Simulation summary

We ran DFT-r2SCAN on Cu2HgPbSe2Te2 (C2) and found that its volume of the conventional unit cell is 452.2 Å³, its number of atoms in the cell is 16 and its volume per atom is 28.26 Å³.
We ran DFT-r2SCAN on CuSb(PO$_4$)$_2$ (C2/m) and found that its unit cell volume (24 atoms) is 336.0 Å³.
We ran r2SCAN+rVV10 on CuTiSbS$_4$ (P4$_1$22) and found that its unit-cell volume (28 atoms) is 554.4 Å³.
We ran optB88-vdW on β-Sn (I4$_1$/amd) and found that its cell volume (4 atoms) is 114.1 Å³ and its volume per atom is 28.53 Å³.
We ran DFT-PBEsol on VHfTaO$_6$ (P4$_2$nm) and found that its unit cell volume (Z = 2) is 205.1 Å³.
When CaCdSi2As4 (I-4) is calculated with DFT-r2SCAN, the cell volume V (Z = 2) is 395.0 Å³.
We ran DFT-HSE06 on Ba$_6$RuPtPd$_8$Au$_8$ (P2) and found that its unit-cell volume is 517.1 Å³, its number of formula units Z is 1 and its volume per atom is 21.55 Å³.
When PbSiC$_2$ (R3m) is calculated with SevenNet-0 (machine-learned potential), the volume of the conventional unit cell (hexagonal axes) is 173.6 Å³ and the number of atoms in the cell is 12.
We ran EAM (force field) on TaMo$_7$ (Cmmm) and found that its volume of the unit cell (Z = 2) is 253.7 Å³.
We ran DFT-r2SCAN on Ni$_2$PtSi (P4/mmm) and found that its unit cell volume (4 atoms) is 47.40 Å³.
When Y$_4$Ga$_2$Al (R-3m) is calculated with DFT-PBEsol, the unit cell volume (hexagonal axes) is 513.6 Å³ and the number of formula units Z is 3.
When BaTe (Cmcm) is calculated with r2SCAN+rVV10, the cell volume is 320.7 Å³, the number of formula units Z is 4 and the volume per atom is 40.09 Å³.
When CuSiAsTe (R3m) is calculated with PET-OMAD-S (machine-learned potential), the cell volume V (hexagonal axes) is 278.6 Å³ and the number of atoms in the cell is 12.
When CrReCo2P2 (Pmn21) is calculated with PET-OMat-S (machine-learned potential), the unit cell volume is 138.4 Å³, the number of formula units Z is 2 and the volume per atom is 11.54 Å³.
We ran r2SCAN+rVV10 on Bi$_2$SbSe$_3$ (P-3m1) and found that its unit cell volume (12 atoms) is 354.7 Å³.
When WSe$_3$ (Im-3) is calculated with DFT-HSE06, the unit cell volume (32 atoms) is 697.7 Å³ and the volume per atom is 21.80 Å³.
We ran SevenNet-l3i5 (machine-learned potential) on YMoSn (P4/nmm) (remark: doubtful: it relaxed to a cell whose proportions differ from the given one's by over 8%) and found that its cell volume is 139.5 Å³ and its number of atoms in the cell is 6.
When HgIn2O4 (Fd-3m) is calculated with DFT-r2SCAN, the conventional cell volume (56 atoms) is 799.1 Å³.
When MgZn$_2$Se$_3$ (Cc) is calculated with DFT-r2SCAN, the unit cell volume (24 atoms) is 573.6 Å³.
We ran r2SCAN+U+rVV10 on FeRhO$_2$(SO$_4$) (P2/c) and found that its unit cell volume (18 atoms) is 189.5 Å³.
When Zr6GaTe2 (P-62m) is calculated with DFT-r2SCAN, the unit cell volume is 197.1 Å³ and the number of formula units Z is 1.
We ran rev-vdW-DF2 on YAuSi (P6$_3$/mmc) and found that its unit cell volume (6 atoms) is 123.0 Å³.
We ran r2SCAN+rVV10 on RbTlAu$_2$I$_4$ (I422) and found that its volume of the conventional unit cell (Z = 2) is 607.8 Å³ and its volume per atom is 37.99 Å³.
When Al$_3$SnCu$_2$ (Fmm2) is calculated with DFT-PBEsol, the volume of the conventional unit cell is 379.1 Å³ and the number of formula units Z is 4.
We ran DFT-PBEsol on Bi4O3S3 (P2/m) and found that its unit-cell volume is 202.1 Å³ and its number of formula units Z is 1.
When BaCaY4O8 (F-43m) is calculated with SevenNet-0 (machine-learned potential), the unit cell volume is 966.1 Å³ and the number of atoms in the cell is 56.
When In$_2$AlPAs$_2$ (Cm) is calculated with PET-MAD-S 1.6 (machine-learned potential), the volume of the unit cell (Z = 2) is 306.1 Å³.
We ran DFT-r2SCAN on YCu$_4$Zn$_2$ (I4/mmm) and found that its unit cell volume (Z = 2) is 202.2 Å³ and its volume per atom is 14.44 Å³.
When Ca$_2$Ag$_3$Ga (R-3m) is calculated with r2SCAN+rVV10, the cell volume V (hexagonal axes) is 378.6 Å³ and the number of formula units Z is 3.
When TaNb$_6$Zn (Pm-3) is calculated with MACE-MPA-0 (machine-learned potential), the unit-cell volume (Z = 1) is 143.1 Å³.
We ran HISS on V$_7$Ru (Im-3m) and found that its conventional cell volume is 205.1 Å³, its number of atoms in the cell is 16 and its volume per atom is 12.82 Å³.
We ran r2SCAN+rVV10 on La$_2$Ni$_2$Se$_5$ (C2) and found that its volume of the conventional unit cell (144 atoms) is 3171 Å³.